Calculations on HfTi₄N₄ (I4/m) with r2SCAN meta-GGA yield a second-order elastic constant C16 of 26.1 GPa.
With r2SCAN meta-GGA, we obtain for VPd₆Au (P4/mmm) a second-order elastic constant C11 of 219 GPa, a second-order elastic constant C12 of 172 GPa, a second-order elastic constant C13 of 158 GPa, a second-order elastic constant C33 of 223 GPa, a second-order elastic constant C44 of 83.1 GPa and a second-order elastic constant C66 of 100 GPa.
With r2SCAN meta-GGA, we obtain for Ta₂VB₂ (P4/mbm) a second-order elastic constant C11 of 555 GPa, a second-order elastic constant C12 of 129 GPa, a second-order elastic constant C13 of 154 GPa, a second-order elastic constant C33 of 514 GPa, a second-order elastic constant C44 of 237 GPa and a second-order elastic constant C66 of 185 GPa.
With r2SCAN meta-GGA, we obtain for CaRhIn₄ (Pmma) a second-order elastic constant C44 of 45.7 GPa, a second-order elastic constant C55 of 41.7 GPa and a second-order elastic constant C66 of 47.0 GPa.
With r2SCAN meta-GGA, we obtain for CdZnGe2As4 (I-4) a second-order elastic constant C11 of 99.7 GPa, a second-order elastic constant C12 of 47.6 GPa, a second-order elastic constant C13 of 49.7 GPa, a second-order elastic constant C33 of 95.1 GPa, a second-order elastic constant C44 of 48.5 GPa and a second-order elastic constant C66 of 46.5 GPa.
Calculations on YPt₂In₃ (P6/mmm) with r2SCAN meta-GGA yield a second-order elastic constant C11 of 144 GPa, a second-order elastic constant C12 of 76.0 GPa, a second-order elastic constant C13 of 94.6 GPa, a second-order elastic constant C33 of 228 GPa and a second-order elastic constant C44 of 53.0 GPa.
Calculations on Sr₂GaGeN (P2₁/m) with r2SCAN meta-GGA yield a second-order elastic constant C11 of 109 GPa, a second-order elastic constant C12 of 26.3 GPa, a second-order elastic constant C13 of 32.2 GPa, a second-order elastic constant C22 of 139 GPa, a second-order elastic constant C23 of 19.6 GPa and a second-order elastic constant C33 of 87.1 GPa.
Calculations on Sc₂C (R3̄m) with r2SCAN meta-GGA yield a second-order elastic constant C11 of 212 GPa, a second-order elastic constant C12 of 61.6 GPa, a second-order elastic constant C13 of 26.8 GPa, a second-order elastic constant C33 of 139 GPa, a second-order elastic constant C44 of 26.5 GPa and a second-order elastic constant C14 of -7.8 GPa.
Calculations on CaY₅Te₆ (C2/m) with r²SCAN+rVV10 yield a second-order elastic constant C46 of 27.9 GPa.
Calculations on Ag2Al2Se3S (C2) with r2SCAN meta-GGA yield a second-order elastic constant C46 of -1.9 GPa.
With r2SCAN meta-GGA, we obtain for Ga (Cmce) a second-order elastic constant C44 of 49.4 GPa, a second-order elastic constant C55 of 45.3 GPa and a second-order elastic constant C66 of 34.8 GPa.
Calculations on LaMnGe₃ (I4mm) with r2SCAN meta-GGA yield a second-order elastic constant C11 of 124 GPa, a second-order elastic constant C12 of 38.2 GPa, a second-order elastic constant C13 of 50.6 GPa, a second-order elastic constant C33 of 120 GPa, a second-order elastic constant C44 of 36.1 GPa and a second-order elastic constant C66 of 35.8 GPa.
Calculations on MgPt2Zn5 (Immm) with r2SCAN meta-GGA (remark: elastically unstable) yield a second-order elastic constant C11 of 170 GPa, a second-order elastic constant C12 of 68.2 GPa, a second-order elastic constant C13 of 92.4 GPa, a second-order elastic constant C22 of 209 GPa, a second-order elastic constant C23 of 28.8 GPa and a second-order elastic constant C33 of 175 GPa.
Calculations on LaInGeS4 (P21) with r²SCAN+rVV10 yield a second-order elastic constant C44 of 10.6 GPa, a second-order elastic constant C55 of 16.7 GPa, a second-order elastic constant C66 of 13.7 GPa, a second-order elastic constant C15 of -11.7 GPa, a second-order elastic constant C25 of 0.4 GPa and a second-order elastic constant C35 of 3.2 GPa.
With r2SCAN meta-GGA, we obtain for MoFeB (Pnma) a second-order elastic constant C11 of 480 GPa, a second-order elastic constant C12 of 231 GPa, a second-order elastic constant C13 of 151 GPa, a second-order elastic constant C22 of 437 GPa, a second-order elastic constant C23 of 153 GPa and a second-order elastic constant C33 of 416 GPa.
With r²SCAN+U, we obtain for MgMn₂Sb₄O₁₂ (P1) a second-order elastic constant C45 of 32.9 GPa, a second-order elastic constant C46 of -20.1 GPa and a second-order elastic constant C56 of -11.3 GPa.
Calculations on SrZn(OH)₄·H₂O (P1̄) with r2SCAN meta-GGA yield a second-order elastic constant C45 of -0.6 GPa, a second-order elastic constant C46 of 0.0 GPa and a second-order elastic constant C56 of -0.1 GPa.
With r²SCAN+rVV10, we obtain for Cs₂PdBi₂ (Cmcm) a second-order elastic constant C44 of 8.1 GPa, a second-order elastic constant C55 of 7.2 GPa and a second-order elastic constant C66 of 11.1 GPa.
Calculations on Y₅Pt₂As (I4/mcm) with r2SCAN meta-GGA yield a second-order elastic constant C11 of 116 GPa, a second-order elastic constant C12 of 52.0 GPa, a second-order elastic constant C13 of 71.6 GPa, a second-order elastic constant C33 of 75.7 GPa, a second-order elastic constant C44 of 37.2 GPa and a second-order elastic constant C66 of 32.4 GPa.
With r2SCAN meta-GGA, we obtain for Eu₂O₂Br (C2/m) a second-order elastic constant C46 of 5.5 GPa.
Calculations on CaCu(CO3)2 (P-1) with r2SCAN meta-GGA yield a second-order elastic constant C45 of 2.3 GPa, a second-order elastic constant C46 of -5.0 GPa and a second-order elastic constant C56 of -25.5 GPa.
With r²SCAN+rVV10 and r²SCAN, we obtain for BaCaAs2 (P-6m2) a second-order elastic constant C11 of 77.7 GPa, a second-order elastic constant C12 of 34.0 GPa, a second-order elastic constant C13 of 22.9 GPa, a second-order elastic constant C33 of 82.7 GPa and a second-order elastic constant C44 of 29.2 GPa.
Calculations on ZrRuZn4 (F-43m) with r2SCAN meta-GGA yield a second-order elastic constant C11 of 289 GPa, a second-order elastic constant C12 of 88.1 GPa and a second-order elastic constant C44 of 84.6 GPa.
Calculations on W₃MoS₈ (P6̄m2) with r²SCAN+rVV10 yield a second-order elastic constant C11 of 250 GPa, a second-order elastic constant C12 of 59.9 GPa, a second-order elastic constant C13 of 10.2 GPa, a second-order elastic constant C33 of 49.1 GPa and a second-order elastic constant C44 of 15.7 GPa.
Calculations on Gd10C4Cl17 (P-1) with r²SCAN+rVV10 yield a second-order elastic constant C45 of 4.6 GPa, a second-order elastic constant C46 of 2.0 GPa and a second-order elastic constant C56 of -0.4 GPa.
Calculations on MgPd5In4 (P4/mmm) with r2SCAN meta-GGA yield a second-order elastic constant C11 of 144 GPa, a second-order elastic constant C12 of 118 GPa, a second-order elastic constant C13 of 116 GPa, a second-order elastic constant C33 of 151 GPa, a second-order elastic constant C44 of 59.7 GPa and a second-order elastic constant C66 of 63.3 GPa.
Calculations on Ba3Cd2As4 (C2/m) with r²SCAN+rVV10 yield a second-order elastic constant C44 of 33.5 GPa, a second-order elastic constant C55 of 30.3 GPa, a second-order elastic constant C66 of 24.6 GPa, a second-order elastic constant C15 of 3.9 GPa, a second-order elastic constant C25 of -1.0 GPa and a second-order elastic constant C35 of 4.8 GPa.
With r²SCAN+rVV10, we obtain for La4Sb3Te (I4/mmm) a second-order elastic constant C11 of 147 GPa, a second-order elastic constant C12 of 15.0 GPa, a second-order elastic constant C13 of 15.1 GPa, a second-order elastic constant C33 of 147 GPa, a second-order elastic constant C44 of 20.5 GPa and a second-order elastic constant C66 of 20.7 GPa.
With r2SCAN meta-GGA, we obtain for Hf2TiIrAu2Al3 (Amm2) a second-order elastic constant C44 of 66.5 GPa, a second-order elastic constant C55 of 96.3 GPa and a second-order elastic constant C66 of 105 GPa.
Calculations on Ba₃Mg₂Sb₄ (C2/m) with r²SCAN+rVV10 yield a second-order elastic constant C44 of 26.7 GPa, a second-order elastic constant C55 of 24.6 GPa, a second-order elastic constant C66 of 19.8 GPa, a second-order elastic constant C15 of 4.3 GPa, a second-order elastic constant C25 of -2.4 GPa and a second-order elastic constant C35 of 3.5 GPa.
Calculations on Se2S (C2) with r²SCAN+rVV10 and r²SCAN yield a second-order elastic constant C44 of 16.4 GPa, a second-order elastic constant C55 of 20.6 GPa, a second-order elastic constant C66 of 5.2 GPa, a second-order elastic constant C15 of -9.9 GPa, a second-order elastic constant C25 of 7.4 GPa and a second-order elastic constant C35 of 0.6 GPa.
With r2SCAN meta-GGA, we obtain for Gd₃SbO₃ (C2/m) a second-order elastic constant C46 of 2.1 GPa.